First-principles data

Task: estimate the r2SCAN+rVV10 result for GeAs2Te4 (R-3m).
Answer: cell volume (hexagonal axes, 21 atoms) 582.1 Å³ and volume per atom 27.72 Å³

Q: What does DFT-PBEsol give for Cd3BAsO3 (P63/mmc)?
A: The volume of the conventional unit cell is 237.1 Å³, the number of atoms in the cell is 16 and the volume per atom is 14.82 Å³.

Task: estimate the PET-OMAD-S (machine-learned potential) result for CdI3 (cadmium iodide) (C2).
Answer: conventional cell volume 681.5 Å³ and number of atoms in the cell 16

Q: What does r2SCAN+rVV10 give for Pd3As5Br21 (P-1)?
A: The unit cell volume is 1824 Å³ and the number of atoms in the cell is 58.

Q: What does DFT-PBE give for tetragonal WSi2?
A: The unit cell volume is 82.02 Å³ and the number of atoms in the cell is 6.

Q: What does PET-OMAD-S (machine-learned potential) give for the V-Mo compound V3Mo5 (Im-3m)?
A: The conventional cell volume (Z = 2) is 230.0 Å³.

Task: estimate the PET-OMAD-S (machine-learned potential) result for ordered Cd0.5Mg0.5Te (P3m1).
Answer: cell volume 135.2 Å³ and number of atoms in the cell 4

Q: What does DFT-PBEsol give for MgRu2Ge2 (magnesium ruthenium germanide) (I4/mmm)?
A: The unit-cell volume is 167.8 Å³ and the number of formula units Z is 2.